* 1T-PdTe2, Au_Pd, 1 in 9: HSE03 DOS within ~0.4 eV of EF 0.408 states/eV per atom
* TaPd9Zn2 (space group P4/mmm, no. 123), Va_Pd^{0} (site 4 of 4), 48-atom cell: DFT-PBEsol DOS within ~0.4 eV of EF 0.702 states/eV per atom